Q: What does a hydrogen-like model (on r2SCAN+rVV10's band mass) give for lithium incorporated on the zinc sublattice (Li_Zn) in SeTe3Zn4 (P-43m) (remark: a hydrogen-like estimate)?
A: The ionisation energy of the defect's deepest level with respect to the closer band edge is 0.08 eV and the acceptor ionization energy ΔE_A from the valence band edge is 0.08 eV.